At the Boltzmann equation in r2SCAN level, InAsO4 (space group Cmcm) shows a proportion of κL due to wave-like phonon tunnelling at room temperature (Boltzmann equation, r2SCAN) of 2.39 %, a ratio of largest to smallest principal lattice thermal conductivity at room temperature from the phonon Boltzmann equation at the r²SCAN level of 1.83, a smallest eigenvalue of the κL tensor at room temperature (r2SCAN-BTE) of 7.16 W/m·K, a r2SCAN BTE mode-averaged phonon linewidth normalized by frequency at room temperature of 1.71 % and an avg. lattice thermal conductivity (LTC) at room temperature with the r2SCAN meta-GGA of 10.0 W/m·K.
According to Boltzmann equation in r2SCAN, chalcopyrite-type ZnGeP2 has a proportion of κL due to wave-like phonon tunnelling at room temperature (Boltzmann equation, r2SCAN) of 0.51 %, a ratio of largest to smallest principal lattice thermal conductivity at room temperature from the phonon Boltzmann equation at the r²SCAN level of 1.00, a smallest eigenvalue of the κL tensor at room temperature (r2SCAN-BTE) of 41.56 W/m·K, a r2SCAN BTE mode-averaged phonon linewidth normalized by frequency at room temperature of 0.71 %, a BTE-calculated mean phonon thermal conductivity κph at room temperature using the r²SCAN functional of 41.60 W/m·K and a direction-averaged κL (r2SCAN, 300 K, 20 nm grains) of 4.58 W/m·K. Measurements on it find a thermal conductivity of 0.35 W/(cm K) (chalcopyrite, single crystal).
According to Boltzmann equation in r2SCAN, tetragonal Ca3SnTe4 (space group P4/mmm, No. 123) has a proportion of κL due to wave-like phonon tunnelling at room temperature (Boltzmann equation, r2SCAN) of 8.11 %, a ratio of largest to smallest principal lattice thermal conductivity at room temperature from the phonon Boltzmann equation at the r²SCAN level of 2.05, a smallest eigenvalue of the κL tensor at room temperature (r2SCAN-BTE) of 1.29 W/m·K, a r2SCAN BTE mode-averaged phonon linewidth normalized by frequency at room temperature of 3.95 % and a BTE-calculated mean phonon thermal conductivity κph at room temperature using the r²SCAN functional of 2.20 W/m·K.
At the Boltzmann equation in r2SCAN+rVV10 level, MgZnS2 (space group P-4m2) shows a proportion of κL due to wave-like phonon tunnelling at room temperature (Boltzmann equation, r2SCAN) of 0.54 %, a ratio of largest to smallest principal lattice thermal conductivity at room temperature from the phonon Boltzmann equation at the r²SCAN level of 1.24, a smallest eigenvalue of the κL tensor at room temperature (r2SCAN-BTE) of 15.45 W/m·K, a r2SCAN BTE mode-averaged phonon linewidth normalized by frequency at room temperature of 1.01 % and a BTE-calculated mean phonon thermal conductivity κph at room temperature using the r²SCAN functional of 17.94 W/m·K.
According to Boltzmann equation in r2SCAN+rVV10, orthorhombic InGa4Sb5 (space group Imm2, No. 44) has a proportion of κL due to wave-like phonon tunnelling at room temperature (Boltzmann equation, r2SCAN) of 0.91 %, a ratio of largest to smallest principal lattice thermal conductivity at room temperature from the phonon Boltzmann equation at the r²SCAN level of 1.32, a smallest eigenvalue of the κL tensor at room temperature (r2SCAN-BTE) of 13.62 W/m·K, a r2SCAN BTE mode-averaged phonon linewidth normalized by frequency at room temperature of 0.58 % and a r²SCAN+rVV10 κl,avg at room temperature of 15.6 W/m·K. Measurements on Ga0.8In0.2Sb (alloy, F-43m) find a thermal conductivity of 0.068 W/(cm K) (polycrystal, 300 K).
According to Boltzmann equation in r2SCAN+rVV10, ilmenite CdTiO3 has a proportion of κL due to wave-like phonon tunnelling at room temperature (Boltzmann equation, r2SCAN) of 5.84 %, a ratio of largest to smallest principal lattice thermal conductivity at room temperature from the phonon Boltzmann equation at the r²SCAN level of 1.17, a smallest eigenvalue of the κL tensor at room temperature (r2SCAN-BTE) of 6.11 W/m·K, a r2SCAN BTE mode-averaged phonon linewidth normalized by frequency at room temperature of 2.66 % and a r²SCAN+rVV10 κl,avg at room temperature of 6.81 W/m·K.
At the Boltzmann equation in r2SCAN level, tetragonal Zn2PI (space group I-42d, No. 122) shows a proportion of κL due to wave-like phonon tunnelling at room temperature (Boltzmann equation, r2SCAN) of 17.54 %, a ratio of largest to smallest principal lattice thermal conductivity at room temperature from the phonon Boltzmann equation at the r²SCAN level of 1.08, a smallest eigenvalue of the κL tensor at room temperature (r2SCAN-BTE) of 1.05 W/m·K, a r2SCAN BTE mode-averaged phonon linewidth normalized by frequency at room temperature of 4.28 % and a BTE-calculated mean phonon thermal conductivity κph at room temperature using the r²SCAN functional of 1.07 W/m·K.